At the ΔSCF with r²SCAN level, hBN with substitutional C at the B(0,0), B(0,1), B(1,1), B(1,2), N(0,0), N(0,1), N(1,1) and N(1,2) sites under (+1, +1)% strain shows a triplet energy relative to the ground state of 1.48 eV.